## monoclinic HfH2S2 in C2/m, keeping the HfH2Se2 lattice
HSE06+D3(BJ) results
computed Eg (direct): 3.060 eV

## hexagonal AlPO4 (aluminium orthophosphate) in P6_222
r²SCAN results
enthalpy of formation: -2.85 eV atom⁻¹
experiment: AlPO4 (hexagonal, P3121): formation enthalpy -1734 kJ/mol (298.15 K)

## orthorhombic lanthanum orthotantalate, Ta-on-La antisite defect (Ta_La), at the defect's most favorable μ limit
r2SCAN with HSE06 band edges results
remark: The perfect crystal gains by a distortion that a defect or a carrier set off in another calculation, so it is probably unstable at 0 K, and these numbers are for the undistorted form
ΔEf(q = +2) with the Fermi energy at the VBM: -7.01 eV
ΔEf(q = +1) with the Fermi energy at the VBM: -2.67 eV

## trigonal Gd2TeS2 in P-3m1, evaluated at temperature T = 600 K
r2SCAN+rVV10 results
κ_lat: 1.8 W/mK
phonon thermal conductivity of the isotopically pure crystal: 1.8 W/mK
phonon thermal conductivity for a grain size of 100 nm: 1.4 W/mK
lattice heat diffusivity: 1.2 mm²/s
constant-volume volumetric heat capacity ρc_v: 1.52 MJ/(m³ K)
mode-heat-capacity-weighted average anharmonic linewidth as a percentage of frequency: 3.3

## Nb2Fe3Sn in P63/mmc
r²SCAN results
ρλ figure of merit along the worst transport axis: 32.1 ×10⁻¹⁶ Ω m²

## YMn3(BO3)4 in R3, at 600 K
r2SCAN+U results
κ_lat: 2.4 W/mK
phonon thermal conductivity of the isotopically pure crystal: 2.4 W/mK
phonon thermal conductivity for a grain size of 100 nm: 2.2 W/mK
lattice heat diffusivity: 0.69 mm²/s
constant-volume volumetric heat capacity ρc_v: 3.54 MJ/(m³ K)
mode-heat-capacity-weighted average anharmonic linewidth as a percentage of frequency: 4.1

## Zr4Al2CN in P-3m1
r²SCAN results
distance between the nearest zirconium and nitrogen atoms: 2.27 Å
distance between the nearest zirconium and carbon atoms: 2.29 Å
distance between the nearest zirconium and aluminum atoms: 3.00 Å

## hexagonal La3PdIn5 in P-62m
r²SCAN results
La 5d orbital occupancy per atom: 2.1
mean energy of the filled lanthanum 5d states measured from the Fermi level: -1.90 eV
La 4f orbital occupancy per atom: 0.1
mean energy of the filled lanthanum 4f states measured from the Fermi level: -1.52 eV
Pd 4d orbital occupancy per atom: 9.2
mean energy of the filled palladium 4d states measured from the Fermi level: -3.22 eV